Compound & Space group & Theory & Result \\
\hline
Y5Ni2Sn & I4/mcm & r2SCAN & volume of the unit cell 788.8 Å³; number of atoms in the cell 32 \\
Mg2GaBiO6 & R3 & PBEsol+D3(BJ) & volume of the unit cell (hexagonal axes) 332.0 Å³; number of atoms in the cell 30 \\
cubic Sc-Au-Al compound ScAu2Al & Fm-3m, #225 & r2SCAN & volume of the unit cell 282.3 Å³; number of atoms in the cell 16 \\
tetragonal Mg-Ga compound MgGa & I41/a, #88 & PBEsol & volume of the unit cell 606.1 Å³; number of formula units Z 16 \\